DFT results

## Au1 Lu3 S7 Si1 in P63, No. 173
r2SCANh results
total magnetization per formula unit: 0.00 Bohr magnetons